{"formula": "2H-MoS2", "sg": "P63/mmc", "case": "P on S's site, in the growth that favours it most", "xc": "r2SCAN+rVV10 with HSE06 band edges", "remark": "The perfect crystal gains by a distortion that a defect or a carrier set off in another calculation, so it is probably unstable at 0 K, and these numbers are for the undistorted form", "defect formation enthalpy with the Fermi energy at midgap [eV]": 0.68}
{"formula": "IrSbAs", "sg": "P21/c", "case": "missing Sb atom, growth conditions giving the lowest defect formation energy", "xc": "r2SCAN with HSE06 band edges", "remark": "further charges may be stable", "defect formation enthalpy with the Fermi energy at midgap [eV]": 3.08}